DFT results

Within r2SCAN+U, Mg₆CoMnO₈ [P4/mmm, tetragonal] (for T = 600 K) is found to have a κL along a of 12 W m-1 K-1, a lattice thermal conductivity along the b axis of 12 W m-1 K-1 and a lattice thermal conductivity κl in the c direction of 12 W m-1 K-1. Within r2SCAN+rVV10, MgPTe3 [C2/m] (at 300 K) is found to have a phononic part of the thermal conductivity of 2.2 W m-1 K-1, a lattice thermal conductivity κ_pure of isotopically pure material of 2.2 W m-1 K-1, a lattice thermal conductivity at a crystallite size of 100 nm of 1.5 W m-1 K-1, a phonon thermal diffusivity of 1.7 mm²/s, a heat capacity at constant volume (Cv) of 1.27 MJ/(m³ K) and a specific-heat-weighted anharmonic phonon linewidth in percent of frequency of 2.4. CuAuIn₂Te₄ [I-4, tetragonal] (for T = 300 K) was studied in r2SCAN+rVV10, where its κL along a equals 1.1 W m-1 K-1, its lattice thermal conductivity along the b axis equals 1.1 W m-1 K-1 and its lattice thermal conductivity κl in the c direction equals 0.83 W m-1 K-1. Within r2SCAN+U, V3OF5 [C2/m] (at 300 K) is found to have a phononic part of the thermal conductivity of 9.4 W m-1 K-1, a lattice thermal conductivity κ_pure of isotopically pure material of 9.4 W m-1 K-1, a lattice thermal conductivity at a crystallite size of 100 nm of 7.0 W m-1 K-1, a phonon thermal diffusivity of 3.3 mm²/s, a heat capacity at constant volume (Cv) of 2.88 MJ/(m³ K) and a specific-heat-weighted anharmonic phonon linewidth in percent of frequency of 1.5. BaGa₄O₇ [Pmn2₁, orthorhombic] (for T = 300 K) was studied in r²SCAN, where its phononic part of the thermal conductivity equals 1.4 W m-1 K-1, its lattice thermal conductivity κ_pure of isotopically pure material equals 1.4 W m-1 K-1, its lattice thermal conductivity at a crystallite size of 100 nm equals 1.3 W m-1 K-1, its phonon thermal diffusivity equals 0.64 mm²/s, its heat capacity at constant volume (Cv) equals 2.20 MJ/(m³ K) and its specific-heat-weighted anharmonic phonon linewidth in percent of frequency equals 3.0. As measured, SnO2 (P42/mnm) has a thermal conductivity of 30.4 W/(m K) (328 K). Within r²SCAN, stannic oxide [Pbcn, orthorhombic] (for T = 300 K) is found to have a phononic part of the thermal conductivity of 20 W m-1 K-1, a lattice thermal conductivity κ_pure of isotopically pure material of 21 W m-1 K-1, a lattice thermal conductivity at a crystallite size of 100 nm of 9.9 W m-1 K-1, a phonon thermal diffusivity of 7.8 mm²/s, a heat capacity at constant volume (Cv) of 2.55 MJ/(m³ K) and a specific-heat-weighted anharmonic phonon linewidth in percent of frequency of 0.71. BaRuSbO₆ [P312, trigonal] (for T = 600 K) was studied in r²SCAN, where its κL along a equals 3.9 W m-1 K-1, its lattice thermal conductivity along the b axis equals 3.9 W m-1 K-1 and its lattice thermal conductivity κl in the c direction equals 1.8 W m-1 K-1. BaScS₂F [P4/mmm, tetragonal] (for T = 600 K) was studied in r²SCAN, where its κL along a equals 2.2 W m-1 K-1, its lattice thermal conductivity along the b axis equals 2.2 W m-1 K-1 and its lattice thermal conductivity κl in the c direction equals 2.7 W m-1 K-1.